Simulation summary

r²SCAN predicts that KTbO2 (R-3m) has an ab-plane hole mass of 1.5 m0 and a c-axis hole effective mass of 7.0 m0.
r2SCAN+rVV10 predicts that AuBS2 (C2/c) has a c-axis hole effective mass of 0.45 m0, a hole effective mass perpendicular to the bc plane of 0.72 m0 and a hole effective mass along [010] of 1.4 m0.
r²SCAN predicts that SiO2 (silicon dioxide) (C2/c) has an a-axis hole mass m_h,a of 1.7 m0, a hole effective mass along [010] of 2.6 m0 and a hole effective mass perpendicular to the ab plane of 44 m0.
r2SCAN+rVV10 predicts that GdTeBr (Pmmn) has an a-axis hole mass m_h,a of 0.29 m0, a hole effective mass along [010] of 0.68 m0 and a c-axis hole effective mass of 17 m0.
r²SCAN predicts that BaCaAuN (Cmcm) has an a-axis hole mass m_h,a of 0.20 m0, a c-axis hole effective mass of 1.1 m0 and a hole effective mass along [010] of 1.5 m0.
r²SCAN gives SrSc2F8 (C2/m) a hole mass m_h at 9 degrees from [10−1] of 4.9 m0, a hole effective mass along [010] of 8.8 m0 and a hole mass m_h at 18 degrees from [101] of 19 m0.
r²SCAN predicts that K2NiIO6 (C2/m) has a hole effective mass along [010] of 29 m0.
r2SCAN+U predicts that Ti3NbV2(PO4)6 (R3) has a c-axis hole effective mass of 46 m0.
r2SCAN+rVV10 predicts that CsInP2S7 (C2) has a hole effective mass along [010] of 0.89 m0, a hole effective mass at 12° from the a* axis of 2.0 m0 and a hole effective mass at 12° from the c axis of 7.2 m0.
r²SCAN gives Na2SeO3 (disodium selenite) (P21/c) an effective hole mass along a direction tilted 10° from the normal to the a–b plane of 2.4 m0, a hole effective mass along [010] of 3.5 m0 and a hole effective mass m_h* at 10° from [100] of 3.5 m0.
r²SCAN predicts that AcMgIO6 (P312) has an ab-plane hole mass of 5.2 m0 and a c-axis hole effective mass of 4.4 m0.
r2SCAN+rVV10 gives Rb3NaSe2 (Ibam) a c-axis hole effective mass of 2.8 m0, an a-axis hole mass m_h,a of 5.1 m0 and a hole effective mass along [010] of 18 m0.
r2SCAN+rVV10 predicts that Ca5Sb2As2 (Cmce) has a c-axis hole effective mass of 0.42 m0, a hole effective mass along [010] of 0.59 m0 and an a-axis hole mass m_h,a of 2.5 m0.
r2SCAN+rVV10 gives C7H7N3 (Pca21) a hole effective mass along [010] of 2.7 m0, a c-axis hole effective mass of 2.8 m0 and an a-axis hole mass m_h,a of 20 m0.
r2SCAN+rVV10 gives RbLi2CuSe2 (I4/mmm) an ab-plane hole mass of 1.9 m0 and a c-axis hole effective mass of 0.62 m0.
r2SCAN+rVV10 gives FrCrTe2 (R3m) an ab-plane hole mass of 0.64 m0.